formula	space group	theory	remark	result
Pt2ZnIn	I4/mmm	r2SCAN	-	volume of the conventional unit cell (Z = 2) 127.0 Å³
Gd4SiS3	I4/mmm	r2SCAN	-	conventional cell volume 366.6 Å³; number of formula units Z 2
Zn2SeS	Cmmm	HSE06	-	unit cell volume 362.1 Å³; number of formula units Z 4; volume per atom 22.63 Å³
Au2Y	No. 139	optB86b-vdW	-	unit cell volume (Z = 2) 124.0 Å³
BaCa5O8Zr	No. 71	r2SCAN	-	conventional cell volume 470.4 Å³; number of formula units Z 2
K4O12Pu3Zn	No. 229	r2SCAN	-	conventional cell volume (Z = 2) 584.0 Å³; volume per atom 14.60 Å³
Ba2S2Se2Zr	No. 139	vdW-DF3-opt2	-	unit cell volume (Z = 2) 401.4 Å³
GaNSc3	No. 221	r2SCAN	-	unit cell volume (5 atoms) 83.40 Å³
FeMnP	No. 129	PBEsol	-	volume of the conventional unit cell 67.43 Å³; number of formula units Z 2; volume per atom 11.24 Å³
Cd5Se3Te3Zn	No. 6	Stillinger-Weber (force field)	-	unit cell volume (12 atoms) 357.1 Å³
AuPSe4	P-1	r²SCAN+D3(BJ)	-	unit cell volume (Z = 2) 343.7 Å³
In3Zr	No. 69	r2SCAN	-	conventional cell volume (16 atoms) 358.1 Å³
Ta2Mn3Si	P63/mmc	r2SCAN	doubtful	unit cell volume (Z = 2) 159.7 Å³
L12 Pt3Y	No. 221	PBEsol	-	unit-cell volume 66.98 Å³; number of atoms in the cell 4
rock-salt ScN	Fm-3m	r2SCAN	-	unit cell volume 91.00 Å³; number of atoms in the cell 8
BeMg3SSeTe2	No. 8	r2SCAN	-	cell volume V 419.9 Å³; number of atoms in the cell 16